r²SCAN+rVV10 predicts that Th3Bi2Te (space group P4/mmm) has a volume of the unit cell (Z = 1) of 177.9 Å³. DFT (PBE) gives tetragonal PbZrO3 (space group P4mm, No. 99) a unit cell volume (Z = 1) of 74.87 Å³. r²SCAN+U gives K5Fe7O13 (space group F23) a conventional cell volume (200 atoms) of 3652 Å³. DFT (r2SCAN) predicts that tetragonal AgMn2FeTe4 (space group P-4m2, No. 115) has a volume of the conventional unit cell (Z = 1) of 243.4 Å³. PET-MAD-S 1.6 (machine-learned potential) gives cubic ScTe (space group Fm-3m, No. 225) a unit cell volume of 203.2 Å³, a number of atoms in the cell of 8 and a volume per atom of 25.40 Å³. MACE-MPA-0 (machine-learned potential) predicts that orthorhombic Pd2Au2In3Sn (space group Amm2, No. 38) has a cell volume of 655.9 Å³ and a number of atoms in the cell of 32. PET-OMAD-S+D3(BJ) (machine-learned potential) gives wurtzite GaSb (space group P6_3mc, No. 186) a conventional cell volume (Z = 2) of 109.8 Å³. DFT (r2SCAN) gives Hf2BN (space group P63/mmc) a unit cell volume of 198.1 Å³ and a number of atoms in the cell of 16. DFT (r2SCAN) gives tetragonal TbB2C2 (space group P4/mbm, No. 127) a volume of the conventional unit cell (Z = 2) of 102.6 Å³. r²SCAN+U+rVV10 gives monoclinic Fe2Nb4O13 (space group C2/m, No. 12) a conventional cell volume of 500.5 Å³ and a number of formula units Z of 2. DFT (r2SCAN) predicts that tetragonal KIr4Si3 (space group P4/mmm, No. 123) has a volume of the conventional unit cell (8 atoms) of 143.7 Å³ and a volume per atom of 17.96 Å³. DFT (PBEsol) gives orthorhombic Hf4NbMoN6 (space group Amm2, No. 38) a unit cell volume of 263.0 Å³, a number of atoms in the cell of 24 and a volume per atom of 10.96 Å³.